Calculated properties

| Formula | Symmetry | Case | Method | Result | observed |
|---|---|---|---|---|---|
| Zn2Sb2S5 | #36 | - | PET-MAD, harmonic, at constant volume, on a structure that the potential relaxed and DFT didn't | harmonic heat capacity at 298 K by a learned potential 207.9 J/(mol K) | - |
| Ta5Ti2 | #166 | +1% uniaxial strain parallel to [11-20] | PBEsol+DMFT | electronic heat capacity coefficient γ 31.129 mJ/(mol K²) | - |
| MnSn | P63/mmc | - | DFT (r2SCAN) | energy above hull 65 meV/atom; cohesive energy 3.23 eV/atom; states at Fermi level 0.36 per eV per atom; unenhanced Sommerfeld coefficient 1.68 mJ/(mol K²); density 6.94 g/cm³; formation energy with spin-orbit coupling 0.013 eV/atom | - |
| tetragonal chromium monoboride (CrB) | - | - | PBEsol+DMFT | electronic heat capacity coefficient γ 2.922 mJ/(mol K²) | - |
| hafnium (Hf) | #42 | - | DFT (r2SCAN) | energy above hull 86 meV/atom; cohesive energy 6.28 eV/atom; states at Fermi level 1.23 per eV per atom; unenhanced Sommerfeld coefficient 2.90 mJ/(mol K²); density 13.21 g/cm³; formation energy with spin-orbit coupling 0.086 eV/atom | Hf (P63/mmc): cohesive energy = 619.4 kJ/mol; Hf (hex, P63/mmc): density = 13.1 g/cm³; Hf (α, A3, P63/mmc): Sommerfeld coefficient = 2.21 mJ/(mol K²) |
| In3CuSe5 | #4 | - | r2SCAN+rVV10, harmonic | ratio of the lowest phonon gap's upper edge to its lower (1 if there is no gap) by r2SCAN 1.17; zero-point energy by r2SCAN 24.8 meV per atom; vibrational entropy at 298 K by r2SCAN 365.4 J/(mol K) | In3CuSe5 (phase not stated): standard entropy = 373 J/(mol K) (298 K, EMF) |
| RhBa5 | #51 | - | DFT (r2SCAN) | energy above hull 92 meV/atom; cohesive energy 2.69 eV/atom; states at Fermi level 0.77 per eV per atom; unenhanced Sommerfeld coefficient 10.98 mJ/(mol K²); density 4.30 g/cm³ | - |
| LiAmS2 | R-3m | - | DFT (r2SCAN) | energy above hull 13 meV/atom; cohesive energy 4.25 eV/atom; states at Fermi level 0.58 per eV per atom; unenhanced Sommerfeld coefficient 5.48 mJ/(mol K²); density 6.12 g/cm³; formation energy with spin-orbit coupling -1.855 eV/atom | - |
| TiWO4 | #18 | (100) facet, 7.0 Å thick | PBEsol+DMFT | electronic heat capacity coefficient γ 18.660 mJ/(mol K²) | - |
| Cs2Cu3CoF12 | C2/m | - | r2SCAN+U | states at Fermi level 0.05 per eV per atom; unenhanced Sommerfeld coefficient 2.3 mJ/(mol K²); density 4.57 g/cm³ | - |
| Ga3Mn2 | #164 | - | DFT (r2SCAN) | energy above hull 53 meV/atom; cohesive energy 3.15 eV/atom; states at Fermi level 0.34 per eV per atom; unenhanced Sommerfeld coefficient 4.05 mJ/(mol K²); density 6.63 g/cm³ | - |
| Ag2FeF6 | P42/mnm | - | r2SCAN+U | energy above hull 24 meV/atom; states at Fermi level 0.42 per eV per atom; unenhanced Sommerfeld coefficient 8.82 mJ/(mol K²); density 5.03 g/cm³ | - |
| Au2Ge | Pbcn | - | DFT (r2SCAN) | energy above hull 129 meV/atom; cohesive energy 3.45 eV/atom; states at Fermi level 0.33 per eV per atom; unenhanced Sommerfeld coefficient 2.34 mJ/(mol K²); density 13.67 g/cm³; formation energy with spin-orbit coupling 0.126 eV/atom | - |
| PtHf2 | #139 | - | DFT (r2SCAN) | energy above hull 44 meV/atom; cohesive energy 6.94 eV/atom; states at Fermi level 0.47 per eV per atom; unenhanced Sommerfeld coefficient 3.30 mJ/(mol K²); density 15.89 g/cm³; formation energy with spin-orbit coupling -0.792 eV/atom | - |
| Al8LaBa3 | #160 | - | DFT (r2SCAN) | energy above hull 58 meV/atom; cohesive energy 3.53 eV/atom; states at Fermi level 0.39 per eV per atom; unenhanced Sommerfeld coefficient 10.9 mJ/(mol K²); density 4.30 g/cm³ | - |
| BaAlGeH | P3m1 | - | DFT (r2SCAN) | vibrational entropy (50 K) 13.6 J/(mol K); vibrational entropy (100 K) 39.6 J/(mol K); vibrational entropy (200 K) 79.6 J/(mol K); vibrational entropy (298 K) 108.0 J/(mol K); vibrational entropy (600 K) 165.6 J/(mol K); vibrational entropy (1000 K) 212.8 J/(mol K) | - |
| RhPdO3 | #65 | - | DFT (r2SCAN) | energy above hull 82 meV/atom; cohesive energy 4.34 eV/atom; states at Fermi level 0.28 per eV per atom; unenhanced Sommerfeld coefficient 3.35 mJ/(mol K²); density 7.64 g/cm³ | - |
| Sn2InMg6 | #71 | - | DFT (r2SCAN) | energy above hull 131 meV/atom; cohesive energy 2.22 eV/atom; states at Fermi level 0.43 per eV per atom; unenhanced Sommerfeld coefficient 9.00 mJ/(mol K²); density 4.01 g/cm³; formation energy with spin-orbit coupling -0.086 eV/atom | - |
| MgNi3 | #139 | - | PBEsol+DMFT | electronic heat capacity coefficient γ 29.380 mJ/(mol K²) | - |
| La2AuGa4Al3 | P-4m2 | - | DFT (r2SCAN) | energy above hull 73 meV/atom; cohesive energy 3.94 eV/atom; states at Fermi level 0.23 per eV per atom; unenhanced Sommerfeld coefficient 5.3 mJ/(mol K²); density 6.77 g/cm³; formation energy with spin-orbit coupling -0.604 eV/atom | - |
| Co4Ir2MoW | #38 | biaxial ε_∥ = +0.5%, (001) plane | PBEsol+DMFT | electronic heat capacity coefficient γ 28.808 mJ/(mol K²) | - |
| Ti8C5 | #166 | - | PBEsol+DMFT at 600 K with a fixed double counting | magnetic ions' share of the states at the poorer edge of the gap by DMFT, taken as 0 if there is no gap or a wide band sets it 0.00 %; electronic heat capacity coefficient by DMFT 6.9 mJ/(mol K²) | - |
| Mo2La5O12 | #1 | - | r2SCAN+U | vibrational entropy (50 K) 30 J/(mol K); vibrational entropy (100 K) 110 J/(mol K); vibrational entropy (200 K) 283 J/(mol K); vibrational entropy (298 K) 426 J/(mol K); vibrational entropy (600 K) 722 J/(mol K); vibrational entropy (1000 K) 956 J/(mol K) | - |
| ilmenite magnesium titanate (MgTiO3) | - | - | DFT (r2SCAN) | mean linear thermal expansion coefficient at 300 K 7.621 10⁻⁶/K; mean Grüneisen parameter at 300 K 1.393; heat capacity at constant pressure at 300 K 91.45 J/(mol K); entropy at 298.15 K 72.05 J/(mol K) | linear thermal expansion coefficient = 9.2 10⁻⁶/K (313 to 673 K, commercial dielectric ceramic grade), heat capacity = 91.88 J/(mol K) (298 K), standard entropy = 17.82 cal/(mol K) (geikielite, rhombohedral, 298 K) |
| Zn2IrSr3 | #62 | - | DFT (r2SCAN) | energy above hull 0.0 meV/atom; cohesive energy 2.88 eV/atom; states at Fermi level 0.60 per eV per atom; unenhanced Sommerfeld coefficient 8.52 mJ/(mol K²); density 5.39 g/cm³; formation energy with spin-orbit coupling -0.298 eV/atom | - |
| GaPd6Ba2As | #166 | - | DFT (r2SCAN) | energy above hull 31 meV/atom; cohesive energy 4.15 eV/atom; states at Fermi level 0.14 per eV per atom; unenhanced Sommerfeld coefficient 3.3 mJ/(mol K²); density 8.01 g/cm³ | - |
| Bi2Cd | #98 | - | r2SCAN+rVV10 | energy above hull 67 meV/atom; cohesive energy 2.07 eV/atom; states at Fermi level 0.07 per eV per atom; unenhanced Sommerfeld coefficient 0.54 mJ/(mol K²); density 8.64 g/cm³; formation energy with spin-orbit coupling 0.084 eV/atom | - |
| Zr3CoC | Cmcm | - | DFT (r2SCAN) | energy above hull 70 meV/atom; cohesive energy 6.38 eV/atom; states at Fermi level 0.68 per eV per atom; unenhanced Sommerfeld coefficient 8.05 mJ/(mol K²); density 6.84 g/cm³ | - |
| Ga2CuMg3Y3 | #189 | - | DFT (r2SCAN) | energy above hull 0.0 meV/atom; cohesive energy 3.49 eV/atom; states at Fermi level 0.40 per eV per atom; unenhanced Sommerfeld coefficient 8.46 mJ/(mol K²); density 4.54 g/cm³ | - |
| PtTi10Sb5 | #97 | - | DFT (r2SCAN) | energy above hull 0.0 meV/atom; cohesive energy 4.71 eV/atom; states at Fermi level 0.62 per eV per atom; unenhanced Sommerfeld coefficient 23.4 mJ/(mol K²); density 7.33 g/cm³; formation energy with spin-orbit coupling -0.635 eV/atom | - |
| Ga4GeSb2Se | #121 | - | r2SCAN+rVV10 | isochoric heat capacity (50 K) 68.8 J/(mol K); isochoric heat capacity (100 K) 132.8 J/(mol K); isochoric heat capacity (200 K) 176.8 J/(mol K); isochoric heat capacity (298 K) 188.8 J/(mol K); isochoric heat capacity (600 K) 196.8 J/(mol K); isochoric heat capacity (1000 K) 198.4 J/(mol K) | - |
| LuScPd2 | Immm | - | PBEsol+DMFT | electronic heat capacity coefficient γ 5.432 mJ/(mol K²) | - |